{"compound": "Mg4HfNb3N8", "space_group": "R-3m, No. 166", "method": "r2SCAN", "electronic density of states N(EF) with SO coupling [per eV per atom]": 0.25, "cohesion energy calculated with SO coupling [eV per atom]": 5.71}
{"compound": "Sr2Pd6SnB", "space_group": "R-3m", "method": "r2SCAN", "electronic density of states N(EF) with SO coupling [per eV per atom]": 0.39}